Crystal & Symmetry & Theory & Result \\
\hline
orthorhombic gadolinium scandium oxide (GdScO₃) & Pnma & optB88-vdW & unit cell volume (20 atoms) 252.2 Å³ \\
rhombohedral LaY & R-3m & DFT-PBE & unit cell volume (hexagonal axes, Z = 3) 207.0 Å³ \\
monoclinic Sr₃Pd₃Ga₂Sn & Cm & SevenNet-l3i5 (machine-learned potential) & cell volume 868.9 Å³; number of formula units Z 4 \\
orthorhombic PtSi & Pnma & DFT-PBE & conventional cell volume (8 atoms) 123.0 Å³ \\
rhombohedral Al₂AsP & R3m & DFT (LDA) & unit cell volume (hexagonal axes) 510.9 Å³; number of formula units Z 6 \\
tetragonal Mg₂CdTe₃ & P4₂/mmc & r2SCAN+rVV10 & unit cell volume 505.2 Å³; number of formula units Z 2 \\
monoclinic Ti₄O₃N₂ & C2/m & DFT-r2SCAN & volume of the conventional unit cell (108 atoms) 1091 Å³ \\
orthorhombic TiSbO₂(CO₃) & Cmcm & r2SCAN+U+rVV10 & unit cell volume (32 atoms) 456.0 Å³ \\
monoclinic InHOSe & P2₁/m & DFT-PBEsol & volume of the unit cell 134.4 Å³; number of formula units Z 2 \\
hexagonal Ra₃GaN₃ & P6₃/m & DFT-r2SCAN & unit cell volume (Z = 2) 353.6 Å³ \\
trigonal MgAs₂O₆ & P-31m & DFT-PBEsol & volume of the unit cell (9 atoms) 91.30 Å³ \\
GaSiS & R-3m & rev-vdW-DF2 & unit cell volume (hexagonal axes) 390.0 Å³; number of formula units Z 6 \\
orthorhombic silicon(IV) oxide (SiO₂) & Ibam & rMS-RPBEl & unit cell volume 519.5 Å³; number of atoms in the cell 36 \\
TlAgBi2Se4 & R-3m & r2SCAN+rVV10 & unit cell volume (hexagonal axes) 644.6 Å³; number of formula units Z 3 \\
WMoSe4 & Pmma & r2SCAN+D3(BJ) & unit cell volume (12 atoms) 246.2 Å³; volume per atom 20.51 Å³ \\
orthorhombic In₂Al₂AsSb₃ & Amm2 & LAK & cell volume 512.5 Å³; number of atoms in the cell 16 \\